According to PBEsol, the magnesium nickel oxide Mg4NiO5 [C2/m] has a conventional cell volume of 184.8 Å³, a number of formula units Z of 2 and a volume per atom of 9.240 Å³.

At the HSE06+D3 level, Hg2AsI [I-42d] shows a conventional cell volume of 527.5 Å³, a number of atoms in the cell of 16 and a volume per atom of 32.97 Å³.

At the r²SCAN+rVV10 level, the strontium indium phosphide SrIn2P2 [P63/mmc] shows a conventional cell volume of 260.6 Å³, a number of formula units Z of 2 and a volume per atom of 26.06 Å³.

At the r2SCAN level, intermetallic MgTiCuZn [F-43m] shows a conventional cell volume (Z = 4) of 240.9 Å³.

According to Stillinger-Weber (force field), ZnCdTeSe [Pmm2] has a conventional cell volume of 112.0 Å³ and a number of atoms in the cell of 4.

At the r2SCAN level, intermetallic PtAgBi2 [P-3m1] shows a conventional cell volume of 98.26 Å³, a number of formula units Z of 1 and a volume per atom of 24.57 Å³.

According to r²SCANh, B2 RhAl has a conventional cell volume (Z = 1) of 26.14 Å³.

According to PBE+D3(BJ), SbSeBr [Pnma] has a conventional cell volume of 337.8 Å³, a number of atoms in the cell of 12 and a volume per atom of 28.15 Å³.